DFT results

With r²SCAN+rVV10, we obtain for C14H17NO in P-1, no. 2 a mean Bader basin volume (C) of 9.7 Å³, a mean Bader basin volume (H) of 6.2 Å³, a mean Bader basin volume (O) of 15.3 Å³ and a mean Bader basin volume (N) of 13.2 Å³.
Calculations on a (001)-cut slab of Zr3Sn (thickness t ≈ 10 Å) with MGGAC yield a work function of 4.21 eV.
With r2SCAN, we obtain for LiNbO3-type LiReO3 a resistivity times mean free path along worst axis of 25.9 ×10⁻¹⁶ Ω m².
With r2SCAN, we obtain for LaRuRhAs2 in I-4m2, no. 119 an elastic constant (C11) of 226 GPa, an elastic constant (C12) of 97.2 GPa, an elastic constant (C13) of 79.6 GPa, an elastic constant (C33) of 114 GPa, an elastic constant (C44) of 21.6 GPa and an elastic constant (C66) of 99.7 GPa.